Computed values

Within r2SCAN + SOC, MnFeRhGa (P-4m2) is found to have a MAE density of -1.07 MJ/m³, a magneto-crystalline anisotropy energy E_MCA of -0.18 meV per magnetic atom and a magnetic polarization J (spin only) of 0.48 T.

FeNb₂Ta (I4/mmm) was studied in r2SCAN + SOC, where its MAE density equals 1.84 MJ/m³ and its magneto-crystalline anisotropy energy E_MCA equals 0.75 meV per magnetic atom.

ZrMn₂Li₃Se₆ (C2/m) was studied in r2SCAN + SOC, where its MAE density equals 0.037 MJ/m³, its magneto-crystalline anisotropy energy E_MCA equals 0.028 meV per magnetic atom and its magnetic polarization J (spin only) equals 0.44 T.

Within r2SCAN + SOC, Co₂NbTi (P4/mmm) is found to have a MAE density of -0.050 MJ/m³, a magneto-crystalline anisotropy energy E_MCA of -0.0087 meV per magnetic atom and a magnetic polarization J (spin only) of 0.61 T.

V₂CoS₄ (C2/m) was studied in r2SCAN + SOC, where its MAE density equals 0.47 MJ/m³, its magneto-crystalline anisotropy energy E_MCA equals 0.11 meV per magnetic atom and its magnetic polarization J (spin only) equals 0.10 T.

Pt₆CrV (P-6m2) was studied in r2SCAN + SOC, where its MAE density equals 1.92 MJ/m³, its magneto-crystalline anisotropy energy E_MCA equals 0.71 meV per magnetic atom and its magnetic polarization J (spin only) equals 0.11 T.

Within r2SCAN + SOC, WNi14Cu (P4/mmm) is found to have a MAE density of -0.76 MJ/m³, a magneto-crystalline anisotropy energy E_MCA of -0.069 meV per magnetic atom and a magnetic polarization J (spin only) of 0.49 T.

Al₅NiCo₄ (P4/mmm) was studied in r2SCAN + SOC, where its MAE density equals 0.037 MJ/m³ and its magneto-crystalline anisotropy energy E_MCA equals 0.0066 meV per magnetic atom.

PtCoFe₂N (P4/mmm) was studied in r2SCAN + SOC, where its MAE density equals -4.05 MJ/m³, its magneto-crystalline anisotropy energy E_MCA equals -0.47 meV per magnetic atom and its magnetic polarization J (spin only) equals 1.60 T.

Within r2SCAN + SOC, Mg2Co2Si (P4/mbm) is found to have a MAE density of 0.089 MJ/m³ and a magneto-crystalline anisotropy energy E_MCA of 0.020 meV per magnetic atom.

V4Cr3Fe (P4/mmm) was studied in r2SCAN + SOC, where its MAE density equals 0.030 MJ/m³, its magneto-crystalline anisotropy energy E_MCA equals 0.0023 meV per magnetic atom and its magnetic polarization J (spin only) equals 0.16 T.

Within r2SCAN + SOC, Co₆La₁₂Te (Im-3) is found to have a MAE density of 0.10 MJ/m³ and a magneto-crystalline anisotropy energy E_MCA of 0.058 meV per magnetic atom.

Within r2SCAN + SOC, RuCs₂Cl₆ (Fm-3m) is found to have a MAE density of 0.19 MJ/m³ and a magneto-crystalline anisotropy energy E_MCA of 0.30 meV per magnetic atom.

Rh₅VMg₄ (P4/mmm) was studied in r2SCAN + SOC, where its MAE density equals 0.068 MJ/m³ and its magneto-crystalline anisotropy energy E_MCA equals 0.061 meV per magnetic atom.

Within r2SCAN + SOC, MgMnPdAu (F-43m) is found to have a MAE density of 3.48 MJ/m³ and a magneto-crystalline anisotropy energy E_MCA of 1.4 meV per magnetic atom.

Mn₈N (P4₂/mnm) was studied in r2SCAN + SOC, where its MAE density equals 0.33 MJ/m³ and its magneto-crystalline anisotropy energy E_MCA equals 0.031 meV per magnetic atom.

HfWCr (Imma) was studied in r2SCAN + SOC, where its MAE density equals 1.41 MJ/m³ and its magneto-crystalline anisotropy energy E_MCA equals 0.44 meV per magnetic atom.

Within r2SCAN + SOC, MnTl₂GeBr₆ (R-3) is found to have a MAE density of 0.010 MJ/m³ and a magneto-crystalline anisotropy energy E_MCA of 0.019 meV per magnetic atom.

Within r2SCAN + SOC, FeRhIr (P3m1) is found to have a MAE density of 11.3 MJ/m³ and a magneto-crystalline anisotropy energy E_MCA of 2.9 meV per magnetic atom.

Within r2SCAN + SOC, GaIrRhMn (F-43m) is found to have a MAE density of 6.53 MJ/m³ and a magneto-crystalline anisotropy energy E_MCA of 2.2 meV per magnetic atom.

Ni₂FeW (I4/mmm) was studied in r2SCAN + SOC, where its MAE density equals 8.35 MJ/m³, its magneto-crystalline anisotropy energy E_MCA equals 2.5 meV per magnetic atom, its magnetic anisotropy field HK equals 49 T, its magnetic hardness parameter κ equals 7.63, its theoretical maximum energy product equals 36 kJ/m³ and its magnetic polarization J (spin only) equals 0.42 T.

Within r2SCAN + SOC, Co2WGa (P4/mmm) is found to have a MAE density of 0.43 MJ/m³ and a magneto-crystalline anisotropy energy E_MCA of 0.067 meV per magnetic atom.

Within r2SCAN + SOC, Rh₂FeScSb₂ (Pmn2₁) is found to have a MAE density of 0.37 MJ/m³, a magneto-crystalline anisotropy energy E_MCA of 0.27 meV per magnetic atom, a magnetic anisotropy field HK of 3.1 T, a magnetic hardness parameter κ of 2.24, a theoretical maximum energy product of 19 kJ/m³ and a magnetic polarization J (spin only) of 0.31 T.

Within r2SCAN + SOC, Fe₁₅Mn₂La₂ (R-3m) is found to have a MAE density of 0.069 MJ/m³, a magneto-crystalline anisotropy energy E_MCA of 0.0071 meV per magnetic atom and a magnetic polarization J (spin only) of 1.89 T.